Computed values

Mg2Ga5 in C2/m by DFT (r2SCAN) => number of electrons in occupied 4s states per Ga atom 1.3, centroid of the occupied Ga 4s PDOS (EF = 0) -5.63 eV, number of electrons in occupied 4p states per Ga atom 2.2, centroid of the occupied Ga 4p PDOS (EF = 0) -3.83 eV
Co3InB in Pm-3m by DFT (r2SCAN) => number of electrons in occupied 3d states per Co atom 7.9, centroid of the occupied Co 3d PDOS (EF = 0) -2.08 eV, number of electrons in occupied 5s states per In atom 1.2, centroid of the occupied In 5s PDOS (EF = 0) -6.56 eV, number of electrons in occupied 5p states per In atom 2.3, centroid of the occupied In 5p PDOS (EF = 0) -3.71 eV
CsAgIn2Cl8 in R-3 by r2SCAN+rVV10 => number of electrons in occupied 5p states per In atom 1.4, number of electrons in occupied 3p states per Cl atom 5.5, normalized first moment of the occupied Cl 3p projected density of states about the VBM -2.28 eV
Y4TiO4Se4 in C2/m by DFT (r2SCAN) => number of electrons in occupied 4d states per Y atom 1.4, normalized first moment of the occupied Y 4d projected density of states about the VBM -3.43 eV, number of electrons in occupied 3d states per Ti atom 2.2, normalized first moment of the occupied Ti 3d projected density of states about the VBM -3.30 eV, number of electrons in occupied 2p states per O atom 4.9, normalized first moment of the occupied O 2p projected density of states about the VBM -3.85 eV
TlFe(PO4)2 in C2/m by r2SCAN+U => number of electrons in occupied 3p states per P atom 1.0, normalized first moment of the occupied P 3p projected density of states about the VBM -5.17 eV, number of electrons in occupied 2p states per O atom 5.0, normalized first moment of the occupied O 2p projected density of states about the VBM -3.02 eV
Rb3Cd2MnF9 in P-3m1 by r2SCAN+U => number of electrons in occupied 4p states per Rb atom 6.0, normalized first moment of the occupied Rb 4p projected density of states about the VBM -9.93 eV, number of electrons in occupied 4d states per Cd atom 9.9, normalized first moment of the occupied Cd 4d projected density of states about the VBM -7.12 eV, number of electrons in occupied 3d states per Mn atom 5.1, normalized first moment of the occupied Mn 3d projected density of states about the VBM -1.81 eV
Ni2TiGe in Fm-3m by DFT (r2SCAN) => number of electrons in occupied 4p states per Ge atom 3.4, centroid of the occupied Ge 4p PDOS (EF = 0) -4.58 eV
Rb4PuO5 in I4/m by r2SCAN+U => number of electrons in occupied 4p states per Rb atom 5.9, normalized first moment of the occupied Rb 4p projected density of states about the VBM -10.82 eV, number of electrons in occupied 6d states per Pu atom 1.7, normalized first moment of the occupied Pu 6d projected density of states about the VBM -3.18 eV, number of electrons in occupied 5f states per Pu atom 4.7, normalized first moment of the occupied Pu 5f projected density of states about the VBM -1.94 eV
HfTaW in Imma by DFT (r2SCAN) => number of electrons in occupied 5d states per Hf atom 2.9, centroid of the occupied Hf 5d PDOS (EF = 0) -1.25 eV, number of electrons in occupied 5d states per Ta atom 4.1, centroid of the occupied Ta 5d PDOS (EF = 0) -1.67 eV, number of electrons in occupied 5d states per W atom 5.0, centroid of the occupied W 5d PDOS (EF = 0) -1.81 eV
Ti2Zn2Al in Cmmm by DFT (r2SCAN) => number of electrons in occupied 3d states per Ti atom 3.1, centroid of the occupied Ti 3d PDOS (EF = 0) -1.50 eV, number of electrons in occupied 3d states per Zn atom 9.9, centroid of the occupied Zn 3d PDOS (EF = 0) -7.43 eV, number of electrons in occupied 3p states per Al atom 2.8, centroid of the occupied Al 3p PDOS (EF = 0) -3.03 eV
C12H38B4N2O6 in P-1 by r2SCAN+rVV10 => number of electrons in occupied 2p states per C atom 2.8, normalized first moment of the occupied C 2p projected density of states about the VBM -5.06 eV, number of electrons in occupied 1s states per H atom 0.8, normalized first moment of the occupied H 1s projected density of states about the VBM -4.40 eV, number of electrons in occupied 2p states per B atom 2.2, normalized first moment of the occupied B 2p projected density of states about the VBM -2.63 eV
Ce2YbPdPt2Sn3 in Amm2 by DFT (r2SCAN) => number of electrons in occupied 4f states per Yb atom 13.7, centroid of the occupied Yb 4f PDOS (EF = 0) -0.53 eV, number of electrons in occupied 4d states per Pd atom 9.2, centroid of the occupied Pd 4d PDOS (EF = 0) -3.68 eV, number of electrons in occupied 5d states per Pt atom 9.0, centroid of the occupied Pt 5d PDOS (EF = 0) -3.52 eV
Zr3Ir2PtAl3 in P-62m by DFT (r2SCAN) => number of electrons in occupied 4d states per Zr atom 3.0, centroid of the occupied Zr 4d PDOS (EF = 0) -2.76 eV, number of electrons in occupied 5d states per Ir atom 8.0, centroid of the occupied Ir 5d PDOS (EF = 0) -3.23 eV, number of electrons in occupied 5d states per Pt atom 9.0, centroid of the occupied Pt 5d PDOS (EF = 0) -4.40 eV
LaZn3Ge2 in C2/m by DFT (r2SCAN) => number of electrons in occupied 5d states per La atom 2.3, centroid of the occupied La 5d PDOS (EF = 0) -2.88 eV, number of electrons in occupied 4f states per La atom 0.2, centroid of the occupied La 4f PDOS (EF = 0) -1.67 eV, number of electrons in occupied 3d states per Zn atom 10, centroid of the occupied Zn 3d PDOS (EF = 0) -8.09 eV
Ca12MgZn5 in Immm by DFT (r2SCAN) => number of electrons in occupied 3d states per Zn atom 10, centroid of the occupied Zn 3d PDOS (EF = 0) -7.28 eV
Ac3N2Cl3 in Cmcm by r2SCAN+rVV10 => number of electrons in occupied 3p states per Cl atom 5.3, normalized first moment of the occupied Cl 3p projected density of states about the VBM -4.48 eV